Simulation summary

When Zr5GaBi (#174) is calculated with r²SCAN, the volume of the conventional unit cell is 1417 Å³, the number of atoms in the cell is 63 and the volume per atom is 22.49 Å³.
When Gd4Cr4SiO20 (#88) is calculated with r²SCAN, the volume of the unit cell is 1451 Å³ and the number of formula units Z is 4.
When Ca2Zn3 (P-3m1) is calculated with PBEsol, the cell volume (Z = 1) is 125.2 Å³ and the volume per atom is 25.05 Å³.
We ran r²SCAN on zinc-blende GeC (F-43m) and found that its unit cell volume (8 atoms) is 95.31 Å³.
We ran HSE06 on ZrGa2Al (#119) and found that its unit-cell volume is 138.5 Å³ and its number of formula units Z is 2.
We ran r²SCAN on Mg4Hg2S5Se (#156) and found that its unit-cell volume is 291.3 Å³ and its number of atoms in the cell is 12.
When Cu2ZnGa2S5 (#8) is calculated with PBEsol, the unit-cell volume (Z = 2) is 369.8 Å³.
When Ca3SeO6 (#148) is calculated with PET-OMat-S+D3(BJ) (machine-learned potential), the unit cell volume (hexagonal axes, 30 atoms) is 369.5 Å³.
When GeH3Cl (#36) is calculated with r2SCAN+D3(BJ), the unit-cell volume is 317.4 Å³ and the number of formula units Z is 4.
When BaLa6In (#123) is calculated with r²SCAN, the unit cell volume (Z = 2) is 596.5 Å³.
When Rb2FeBr4 (#139) is calculated with r²SCAN (remark: not the ground state), the unit cell volume (14 atoms) is 473.3 Å³.
When BiMo2O7 (P4/nbm) is calculated with r2SCAN+rVV10, the conventional cell volume (Z = 2) is 308.2 Å³.
When MgK2ZnH6 (Fm-3m) is calculated with r2SCAN+D4, the cell volume is 469.7 Å³ and the number of formula units Z is 4.
When Sr5In (Cmmm) is calculated with r²SCAN, the unit cell volume (Z = 2) is 543.8 Å³.
We ran AM05 on Mg3ZnO4 (#166) and found that its unit-cell volume (hexagonal axes) is 230.3 Å³ and its number of atoms in the cell is 24.
We ran r²SCAN on Li10Cu2O7 (#119) and found that its cell volume is 324.5 Å³, its number of atoms in the cell is 38 and its volume per atom is 8.540 Å³.
We ran HSE06 on ZnBeO2 (#33) and found that its cell volume V (16 atoms) is 144.3 Å³.
We ran PBEsol on Hf3SnS8 (#121) and found that its volume of the conventional unit cell is 480.6 Å³, its number of formula units Z is 2 and its volume per atom is 20.02 Å³.
When TaNiRuCu (Pmmm) is calculated with r²SCAN, the unit cell volume (4 atoms) is 52.72 Å³.
When FrAg3S2 (P-3m1) is calculated with PET-MAD-S 1.6 (machine-learned potential) (remark: doubtful: it relaxed to a cell whose proportions differ from the given one's by over 8%), the unit cell volume is 192.6 Å³ and the number of atoms in the cell is 6.
We ran MACE-MPA-0 (machine-learned potential) on TaNb2C3 (#8) and found that its unit cell volume (Z = 2) is 141.0 Å³.
We ran MACE-MPA-0 (machine-learned potential) on Zr2ZnN (P63/mmc) and found that its conventional cell volume (8 atoms) is 129.4 Å³.
When RuRhNiCo (#35) is calculated with PET-OMat-S (machine-learned potential), the cell volume V is 103.3 Å³ and the number of atoms in the cell is 8.
We ran r2SCAN+SOC on Ti4Al3 (#191) and found that its cell volume V is 113.2 Å³ and its number of atoms in the cell is 7.
When Zn2STe (#115) is calculated with PBE, the unit cell volume (4 atoms) is 98.48 Å³.
When ScNbRuFe (#216) is calculated with HSE06, the cell volume V (Z = 4) is 241.9 Å³.
We ran r2SCAN+D3(BJ) on SnWS2Se2 (#156) and found that its volume of the unit cell (Z = 2) is 257.0 Å³.
When La2Lu4CuAg (#107) is calculated with optPBE-vdW, the unit cell volume (Z = 2) is 442.9 Å³.
We ran r2SCAN+rVV10 on Cd12Zn4Se15S (#160) and found that its cell volume V (hexagonal axes, 96 atoms) is 2550 Å³ and its volume per atom is 26.56 Å³.
We ran rev-vdW-DF2 on Nb2Mo2SSe7 (#156) and found that its cell volume (12 atoms) is 250.9 Å³.
We ran r²SCAN on TaNbN2 (P31m) and found that its unit-cell volume is 137.0 Å³ and its number of formula units Z is 3.
We ran PBEsol on SrCa2Mg2Ga2 (#166) and found that its unit-cell volume (hexagonal axes) is 577.7 Å³ and its number of formula units Z is 3.